{"formula": "orthorhombic MoCr2Si6", "sg": "C222", "xc": "r²SCAN + spin-orbit coupling", "remark": "The undoped crystal's own electrons and holes change the coefficient by 10 μV/K or more up to 10¹⁹ per cm³ at 600 K and up to 10²⁰ at 900 K, and the second set's often at heavier doping and lower temperature too. Those values hang on the gap, and on giving electrons and holes the same relaxation time. HSE06 gives these bands a gap of 1.10 eV", "a-axis electrical conductivity per relaxation time σ/τ of the undoped material at 300 K [×10¹⁸ per Ω m s]": 0.00082, "a-axis electrical conductivity per relaxation time σ/τ of the undoped material at 600 K [×10¹⁸ per Ω m s]": 0.15, "a-axis electrical conductivity per relaxation time σ/τ of the undoped material at 900 K [×10¹⁸ per Ω m s]": 1.1, "σb/τ (undoped, 300 K) [×10¹⁸ per Ω m s]": 0.00072, "σb/τ (undoped, 600 K) [×10¹⁸ per Ω m s]": 0.12, "σb/τ (undoped, 900 K) [×10¹⁸ per Ω m s]": 0.86}
{"formula": "orthorhombic K2S5", "sg": "P2_12_12_1", "xc": "r²SCAN + spin-orbit coupling", "intrinsic conductivity per unit relaxation time (σ/τ) at T = 900 K [×10¹⁸ per Ω m s]": 4.7e-05}
{"formula": "Ge5Se4S", "sg": "C2/m", "xc": "HSE06 + spin-orbit coupling", "σ/τ (no doping, third principal direction, T = 300 K) [×10¹⁸ per Ω m s]": 0.093, "σ/τ (no doping, third principal direction, T = 600 K) [×10¹⁸ per Ω m s]": 1.1, "σ/τ (no doping, third principal direction, T = 900 K) [×10¹⁸ per Ω m s]": 3.3}
{"formula": "orthorhombic AlSiP3", "sg": "Pnma", "xc": "r²SCAN + spin-orbit coupling", "remark": "The undoped crystal's own electrons and holes change the coefficient by 10 μV/K or more up to 10¹⁸ per cm³ at 600 K and up to 10¹⁹ at 900 K, and the second set's often at heavier doping and lower temperature too. Those values hang on the gap, and on giving electrons and holes the same relaxation time. r2SCAN usually makes a gap too narrow. HSE06 gives these bands a gap of 0.87 eV", "intrinsic conductivity per unit relaxation time (σ/τ) at T = 300 K [×10¹⁸ per Ω m s]": 0.00011, "intrinsic conductivity per unit relaxation time (σ/τ) at T = 600 K [×10¹⁸ per Ω m s]": 0.044, "intrinsic conductivity per unit relaxation time (σ/τ) at T = 900 K [×10¹⁸ per Ω m s]": 0.41}
{"formula": "hexagonal BiTeCl", "sg": "P6_3mc", "xc": "HSE06 + spin-orbit coupling", "intrinsic conductivity per unit relaxation time (σ/τ) at T = 600 K [×10¹⁸ per Ω m s]": 0.0018, "intrinsic conductivity per unit relaxation time (σ/τ) at T = 900 K [×10¹⁸ per Ω m s]": 0.038}
{"formula": "orthorhombic TaRuP", "sg": "Pnma", "xc": "r²SCAN + spin-orbit coupling", "remark": "The undoped crystal's own electrons and holes change the coefficient by 10 μV/K or more up to 10²¹ per cm³ at 300 K, up to 10²¹ at 600 K and up to 10²¹ at 900 K, and the second set's often at heavier doping and lower temperature too. Those values, of which some even have their sign reversed, hang on the overlap, and on giving electrons and holes the same relaxation time. r2SCAN can close a real gap. HSE06 gives these bands no gap", "intrinsic c-axis conductivity per unit relaxation time (σc/τ) at T = 300 K [×10¹⁸ per Ω m s]": 43, "intrinsic c-axis conductivity per unit relaxation time (σc/τ) at T = 600 K [×10¹⁸ per Ω m s]": 44, "intrinsic c-axis conductivity per unit relaxation time (σc/τ) at T = 900 K [×10¹⁸ per Ω m s]": 47}
{"formula": "Ca2AgSi3", "sg": "Fmmm", "xc": "HSE06 + spin-orbit coupling", "intrinsic c-axis conductivity per unit relaxation time (σc/τ) at T = 300 K [×10¹⁸ per Ω m s]": 75, "intrinsic c-axis conductivity per unit relaxation time (σc/τ) at T = 600 K [×10¹⁸ per Ω m s]": 75, "intrinsic c-axis conductivity per unit relaxation time (σc/τ) at T = 900 K [×10¹⁸ per Ω m s]": 76}
{"formula": "monoclinic Pb(SeO3)2", "sg": "P2_1/c", "xc": "r²SCAN + spin-orbit coupling", "conductivity-to-relaxation-time ratio (undoped, most conductive direction, 900 K) [×10¹⁸ per Ω m s]": 0.00012, "undoped electrical conductivity over relaxation time along the second principal axis at 900 K [×10¹⁸ per Ω m s]": 9.1e-05}
{"formula": "tetragonal ZnBeTe2", "sg": "P-4m2", "xc": "r²SCAN + spin-orbit coupling", "a-axis electrical conductivity per relaxation time σ/τ of the undoped material at 900 K [×10¹⁸ per Ω m s]": 4.9e-05, "intrinsic c-axis conductivity per unit relaxation time (σc/τ) at T = 900 K [×10¹⁸ per Ω m s]": 6.1e-05}
{"formula": "monoclinic Sc2S3", "sg": "C2/c", "xc": "r²SCAN + spin-orbit coupling", "conductivity-to-relaxation-time ratio (undoped, most conductive direction, 900 K) [×10¹⁸ per Ω m s]": 0.0026, "undoped electrical conductivity over relaxation time along the second principal axis at 600 K [×10¹⁸ per Ω m s]": 1e-05, "undoped electrical conductivity over relaxation time along the second principal axis at 900 K [×10¹⁸ per Ω m s]": 0.0017, "σ/τ (no doping, third principal direction, T = 900 K) [×10¹⁸ per Ω m s]": 0.0015}
{"formula": "Ca2GaGeN", "sg": "P21/m", "xc": "HSE06 + spin-orbit coupling", "σ/τ (no doping, third principal direction, T = 300 K) [×10¹⁸ per Ω m s]": 0.00027, "σ/τ (no doping, third principal direction, T = 600 K) [×10¹⁸ per Ω m s]": 0.039, "σ/τ (no doping, third principal direction, T = 900 K) [×10¹⁸ per Ω m s]": 0.25}
{"formula": "PdSnS", "sg": "Pca21", "xc": "r²SCAN + spin-orbit coupling", "remark": "The undoped crystal's own electrons and holes change the coefficient by 10 μV/K or more up to 10¹⁹ per cm³ at 300 K, up to 10²⁰ at 600 K and up to 10²⁰ at 900 K, and the second set's often at heavier doping and lower temperature too. Those values, of which some even have their sign reversed, hang on the gap, and on giving electrons and holes the same relaxation time. r2SCAN usually makes a gap too narrow. HSE06 gives these bands a gap of 0.33 eV", "a-axis electrical conductivity per relaxation time σ/τ of the undoped material at 300 K [×10¹⁸ per Ω m s]": 0.11, "a-axis electrical conductivity per relaxation time σ/τ of the undoped material at 600 K [×10¹⁸ per Ω m s]": 1.6, "a-axis electrical conductivity per relaxation time σ/τ of the undoped material at 900 K [×10¹⁸ per Ω m s]": 5.1, "σb/τ (undoped, 300 K) [×10¹⁸ per Ω m s]": 0.13, "σb/τ (undoped, 600 K) [×10¹⁸ per Ω m s]": 2.1, "σb/τ (undoped, 900 K) [×10¹⁸ per Ω m s]": 7.1}
{"formula": "tetragonal Ca4BiAsO", "sg": "I4mm", "xc": "HSE06 + spin-orbit coupling", "intrinsic conductivity per unit relaxation time (σ/τ) at T = 600 K [×10¹⁸ per Ω m s]": 9.7e-06, "intrinsic conductivity per unit relaxation time (σ/τ) at T = 900 K [×10¹⁸ per Ω m s]": 0.0012}
{"formula": "orthorhombic SrPd", "sg": "Cmcm", "xc": "r²SCAN + spin-orbit coupling", "remark": "The undoped crystal's own electrons and holes change the coefficient by 10 μV/K or more up to 10²¹ per cm³ at 300 K, up to 10²¹ at 600 K and up to 10²¹ at 900 K, and the second set's often at heavier doping and lower temperature too. Those values, of which some even have their sign reversed, hang on the overlap, and on giving electrons and holes the same relaxation time", "intrinsic c-axis conductivity per unit relaxation time (σc/τ) at T = 300 K [×10¹⁸ per Ω m s]": 80, "intrinsic c-axis conductivity per unit relaxation time (σc/τ) at T = 600 K [×10¹⁸ per Ω m s]": 120, "intrinsic c-axis conductivity per unit relaxation time (σc/τ) at T = 900 K [×10¹⁸ per Ω m s]": 150}
{"formula": "triclinic RuMo2Se4", "sg": "P-1", "xc": "r²SCAN + spin-orbit coupling", "remark": "The undoped crystal's own electrons and holes change the coefficient by 10 μV/K or more up to 10¹⁸ per cm³ at 600 K and up to 10¹⁹ at 900 K, and the second set's often at heavier doping and lower temperature too. Those values, of which some even have their sign reversed, hang on the gap, and on giving electrons and holes the same relaxation time. r2SCAN usually makes a gap too narrow. HSE06 gives these bands a gap of 0.85 eV", "conductivity-to-relaxation-time ratio (undoped, most conductive direction, 300 K) [×10¹⁸ per Ω m s]": 0.00010, "conductivity-to-relaxation-time ratio (undoped, most conductive direction, 600 K) [×10¹⁸ per Ω m s]": 0.045, "conductivity-to-relaxation-time ratio (undoped, most conductive direction, 900 K) [×10¹⁸ per Ω m s]": 0.42, "undoped electrical conductivity over relaxation time along the second principal axis at 300 K [×10¹⁸ per Ω m s]": 4.7e-05, "undoped electrical conductivity over relaxation time along the second principal axis at 600 K [×10¹⁸ per Ω m s]": 0.026, "undoped electrical conductivity over relaxation time along the second principal axis at 900 K [×10¹⁸ per Ω m s]": 0.29}
{"formula": "tetragonal Sr5Sn3", "sg": "I4/mcm", "xc": "r²SCAN + spin-orbit coupling", "remark": "The undoped crystal's own electrons and holes change the coefficient by 10 μV/K or more up to 10²¹ per cm³ at 300 K, up to 10²¹ at 600 K and up to 10²¹ at 900 K, and the second set's often at heavier doping and lower temperature too. Those values, of which some even have their sign reversed, hang on the overlap, and on giving electrons and holes the same relaxation time. r2SCAN can close a real gap. HSE06 gives these bands no gap", "intrinsic conductivity per unit relaxation time (σ/τ) at T = 300 K [×10¹⁸ per Ω m s]": 7.3, "intrinsic conductivity per unit relaxation time (σ/τ) at T = 600 K [×10¹⁸ per Ω m s]": 12, "intrinsic conductivity per unit relaxation time (σ/τ) at T = 900 K [×10¹⁸ per Ω m s]": 17}